Computed values

Compound  Space group  System  Theory  Remark  Result
Ba1 Ga1 H4 I1  C2/m  -  r2SCAN shifted to the HSE06 gap  -  refractive index at 589 nm (at 19° from a) 1.96; refractive index at 589 nm (along b) 1.97; refractive index at 589 nm (at 18° from c) 1.98
Bi1 Br6 Cs1 Sr1  P312  -  r2SCAN+rVV10 shifted to the HSE06 gap  -  refractive index at long wavelengths 1.85; electronic permittivity 3.41; refractive index at 589 nm 1.91; birefringence at long wavelengths 0.002; birefringence at 589 nm 0.003; Abbe number 18
bixbyite In2O3  -  In-site Si next to In-site Mg  HSE06 hybrid DFT  -  transition level above valence band (+1/0) 0.98 eV; transition level below conduction band (+1/0) 1.62 eV
O7 Ti2 Yb2  Fd-3m  -  vdW-DF3-opt2  -  isotropic shear modulus 97.4 GPa; isotropic Young's modulus 248 GPa; isotropic Poisson's ratio 0.275; elastic constant C11 324 GPa; elastic constant C12 114 GPa; elastic constant C13 114 GPa
As3 Ca2 Pd2 Pt2  I-4m2  -  r2SCAN meta-GGA  -  elastic constant (C11) 151 GPa; elastic constant (C12) 74.7 GPa; elastic constant (C13) 90.5 GPa; elastic constant (C33) 178 GPa; elastic constant (C44) 28.2 GPa; elastic constant (C66) 24.9 GPa
Bi1 Br6 Cs1 Mg1  P312  -  r2SCAN+rVV10  -  energy above hull 43 meV/atom; cohesive energy 2.95 eV/atom; density 3.97 g/cm³; formation energy with spin-orbit coupling -1.343 eV/atom
La5 S8 Y3  R-3m  -  r2SCAN meta-GGA  -  resistivity times mean free path along worst axis 13.6 ×10⁻¹⁶ Ω m²
CuGaSe2(110) [I-42d]/InGaP2(100) [P-4m2] [zincblende (110)] stack  -  -  r2SCAN+rVV10 with dielectric-dependent hybrid r2SCAN band edges  not checked against measurements  valence offset (film less substrate) 0.23 eV; conduction offset (film less substrate) -0.35 eV
filled skutterudite NdRu4P12  -  -  r2SCAN meta-GGA  -  field gradient's asymmetry (P) 0.60
ordered TaW0.8Mo0.2  P4/mmm  -  EAM (force field)  -  volume 16.8 Å³/atom
ordered Mg0.25Cd0.25Zn0.5  I4/mmm  at the lattice parameters of MgAuZn2  BEEF-vdW  -  lowest optical phonon at the zone centre (negative if imaginary) 120.4 cm⁻¹
InAl2P2Sb  Cm  -  DFT (PBEsol)  -  bulk modulus 68 GPa
Ca1 In1 Nb1 O5  C2/c  p-type transport  HSE06+SOC  -  Seebeck coefficient at 900 K (doping 1e+18 per cm³) 802 μV/K; Seebeck coefficient at 900 K (doping 1e+19 per cm³) 604 μV/K; Seebeck coefficient at 900 K (doping 1e+20 per cm³) 405 μV/K; Seebeck coefficient at 900 K (doping 1e+21 per cm³) 204 μV/K
YN2  C2/c  on the lattice of LaN2  GAM  -  density of states within about 0.2 eV of the Fermi level 0.514 states/eV per atom
Cl4 Cs1 K2 Tl1  P2/m  -  MACE-MPA-0 (machine-learned potential)  without LO-TO splitting  highest zone-center phonon frequency 146 cm-1
tetragonal YOF  P4/nmm  at a temperature of 300 K  r2SCAN meta-GGA  -  lattice thermal conductivity 5.8 W/(m K); isotopically pure lattice thermal conductivity 5.8 W/(m K); lattice thermal conductivity in 100 nm grains 5.0 W/(m K); lattice thermal diffusivity 2.3 mm²/s; isochoric heat capacity 2.57 MJ/(m³ K); heat capacity weighted anharmonic linewidth percent of frequency 4.9